Simulation summary

LaCo$_4$Al$_3$ (space group R-3m, rhombohedral) (lattice parameters set to LaPt$_4$Al$_3$ values) was studied in DFT-LDA, where its mean density of states in a window of roughly ±0.2 eV centred on E$_F$ equals 1.087 states/eV per atom. Within MACE-MPA-0+D3(BJ) (machine-learned potential), InGa2TeSSe (space group Cm) is found to have a Voigt–Reuss–Hill shear modulus of 13.83 GPa, a Hill-averaged Young's modulus of 35.49 GPa, a Γ-point frequency of the computational cell's topmost phonon branch of 307.9 cm^-1, a formation energy referenced to the Cm phases of InGa$_2$Te$_2$Se and InGa$_2$S$_2$Se of 5.156 meV atom⁻¹ and a Poisson's ratio ν$_H$ in the Hill approximation of 0.283. Within r2SCAN with HSE06 band edges, C$_{P}$ in GaAlP$_2$ (space group P-4m2, tetragonal) is found to have a (−/0) defect level above the top of the valence band of 0.06 eV and a (−/0) defect level below the bottom of the conduction band of 2.23 eV. CsBaScBr$_6$ (space group P-31c, trigonal) was studied in r2SCAN+rVV10, where its effective mass of electrons equals 33.00 m₀. Y2HfAs3 (space group P-3m1) was studied in DFT (PBEsol), where its lowest Γ-point phonon frequency excluding acoustic modes (imaginary reported as negative) equals 89.22 cm^-1, its ρ$_{ab}$ (phonon-limited, 300 K) equals 21.49 μΩ cm, its 300 K lattice-scattering resistivity along c equals 34.44 μΩ cm, its λ$_{ep}$ equals 0.260 and its electronic MFP λ$_e$ (T = 300 K) equals 9.595 nm. defect chalcopyrite HgAl$_2$S$_4$ was studied in r2SCAN meta-GGA, where its splitting of the top two valence bands equals 0.16 eV. CuIn (space group Cmcm, orthorhombic) was studied in r2SCAN meta-GGA, where its reflectivity at 450 nm equals 74 %, its reflectivity at 550 nm equals 72 %, its reflectivity at 633 nm equals 69 % and its reflectivity at 650 nm equals 70 %. V$_9$Nb$_2$ (space group C2/m, monoclinic) was studied in PET-OMAD-S (machine-learned potential), where its V/N equals 13.8 Å³ per atom. Within rVV10, C$_2$N$_4$O$_4$Te$_3$ (space group C2/c, monoclinic) (at 3 gigapascals) (remark: doubtful: the cell isn't fully relaxed) is found to have a calculated bandgap energy of 0.09 eV. Within r2SCAN meta-GGA, InAlP2 (space group P-4m2) (at 2 GPa) is found to have an effective mass of electrons of 0.34 m₀. Within r2SCAN+U, SrCaFeNbO6 (space group F-43m) (remark: has imaginary modes) is found to have a largest imaginary phonon frequency of -187 cm^-1 and a maximum phonon wavenumber of 868 cm^-1. BaLa4Al5 (space group P4/mmm) was studied in r2SCAN meta-GGA, where its unscreened Drude plasma energy equals 3.03 eV, its minimum unscreened ħω_p over polarizations equals 2.32 eV, its position of the lowest plasmon resonance equals 11.56 eV, its localised surface plasmon Q factor (−ε$_1$/ε$_2$) for 633 nm light equals 0.16, its absorptance averaged over the solar spectrum in the opaque limit equals 39 % and its visible light transmittance of a 10 nm film equals 19 %. P-type carriers in BaGe$_6$N$_8$ (space group Imm2, orthorhombic) was studied in HSE06 + SOC, where its S at carrier concentration 1e+18 cm⁻³ and T = 300 K equals 655 μV K⁻¹, its S at carrier concentration 1e+19 cm⁻³ and T = 300 K equals 458 μV K⁻¹, its S at carrier concentration 1e+20 cm⁻³ and T = 300 K equals 266 μV K⁻¹ and its S at carrier concentration 1e+21 cm⁻³ and T = 300 K equals 108 μV K⁻¹. Within r2SCAN meta-GGA, crystalline RhTa on top of hafnium oxide, with 4.5 interfacial O atoms per nm² (remark: a learned potential made the glass; this method failed its lab check) is found to have an effective workfunction Φ$_{eff}$ of 4.498 eV. The (10-11) surface of ScAl2CON (space group R-3m) was studied in r2SCAN meta-GGA, where its γ$_{surf}$ equals 1.98 J/m². Within r2SCAN+rVV10 with HSE06 band edges, interstitial Cd in MgCd3Te4 (space group P-43m) (in the growth that favours it most) (remark: further charges may be stable) is found to have a defect formation energy ΔH$_D$,q (q = +1, E$_F$ = E$_V$) of 0.69 eV and a defect formation energy ΔH$_D$,q (q = 0, E$_F$ = E$_V$) of 2.35 eV.